Compound  Space group  Case  Method  Remark  ΔE_sub [eV]
Pt5AgSi  P4/mmm, #123  Ga_Si, 1/4 substitution  HSE06  doubtful: it includes the strain energy of another functional's geometry  1.3
La3AgSiSe7  P63, #173  As_Se (site 1 of 3), 1/28 substitution  r²SCAN  -  2.4
TiTaC  R3m, #160  Sn_Ta (site 1 of 2), 1/8 substitution  r2SCAN-L  doubtful: it includes the strain energy of another functional's geometry  2.7
Ga7AlSe5S3  P3m1, #156  Ge_Ga (site 4 of 7), 1/21 substitution  r2SCAN+D3(BJ)  -  2.1
SnSb2Te4  R-3m, #166  Ir_Sb, 1/8 substitution  rVV10  -  0.7
V3CrMn  C2/c, #15  Re_Mn, 1/6 substitution  HSE06  -  -1.9
hexagonal Sb2Te  -  Cd_Sb (site 3 of 3), 1/24 substitution  HSE06  doubtful: it includes the strain energy of another functional's geometry  0.7
ordered AlTe0.5Se0.5  P3m1, #156  Zn_Al (site 2 of 4), 1/16 substitution  PBEsol+D3(BJ)  doubtful: it includes the strain energy of another functional's geometry  0.5
cubic perovskite BaFeO3  -  Cd_Fe, 1/7 substitution  HSE06  doubtful: it includes the strain energy of another functional's geometry  2.5
CoAu3Al6  P3m1, #156  Cd_Au (next to 7 Al), 1/12 substitution  r²SCAN  -  2.1
rhombohedral Sb2Te3  R-3m, #166  Cr_Sb, 1/14 substitution  HSE06+D3(BJ)  -  -1.1
Zr5CSb3  P63/mcm, #193  Na_Zr (17-fold site), 1/20 substitution  r²SCAN  -  1.7
ZnIn3AsSe4  P1  Hf substituting for In (site 2 of 3), 1 in 12  PBEsol  -  0.0
SrAl2Te4  Cccm, #66  Ge_Al, 1/8 substitution  PBEsol  -  1.4
V7Al  R-3m, #166  Ge_Al, 1/4 substitution  HSE06  -  -0.6
La2IrAu3Ga4  C222, #21  Pt_Au (5-fold site), 1/9 substitution  r²SCAN  -  -0.9